At the r²SCAN level, Mg2BiI [I-42d] shows a unit-cell volume of 598.9 Å³ and a number of atoms in the cell of 16.
At the r²SCAN level, ScCo4Sn4Ge2 [I-42m] shows a conventional cell volume (22 atoms) of 372.0 Å³.
At the GGA-PBEsol level, Ag5Cu [Pmmm] shows a unit cell volume (Z = 1) of 95.00 Å³.
At the r²SCAN level, Ag2PbBr4 [C2/m] shows a unit cell volume (Z = 2) of 443.0 Å³.